Calculated properties

According to PBEsol, InGaBP3 (space group P63mc) (remark: without LO-TO splitting) has a highest Γ-point phonon frequency of 677 cm-1. According to PET-OMat-S (machine-learned potential), K2ZnCl4 (space group I4/mmm) (on the lattice of Rb2ZnCl4) (remark: without LO-TO splitting) has a highest Γ-point phonon frequency of 195 cm-1. According to MACE-MPA-0 (machine-learned potential), tetragonal K$_{5}$PdAgO$_{2}$ (potassium palladium silver oxide) (space group #123) (remark: without LO-TO splitting) has a highest Γ-point phonon frequency of 420 cm-1. According to r²SCAN, trigonal Ba3 Ga2 Ge4 O14 (space group #150) (remark: without LO-TO splitting) has a highest Γ-point phonon frequency of 835 cm-1. According to SevenNet-0 (machine-learned potential), hexagonal Zr$_{3}$Ti$_{3}$CoSe$_{2}$ (zirconium titanium cobalt selenide) (space group #189) (remark: without LO-TO splitting) has a highest Γ-point phonon frequency of 245 cm-1. At the r²SCAN level, hexagonal AuInS$_{2}$ (gold indium sulfide) (space group #194) (remark: without LO-TO splitting) shows a highest Γ-point phonon frequency of 420 cm-1. According to PBEsol, rhombohedral Cl6 Cs1 Sb1 (space group #148) (-2.4% (0001) biaxial strain) (remark: without LO-TO splitting) has a highest Γ-point phonon frequency of 321 cm-1. According to r²SCAN, ZrTi2N4 (space group Cmcm) (remark: has imaginary modes; without LO-TO splitting) has a highest Γ-point phonon frequency of 726 cm-1.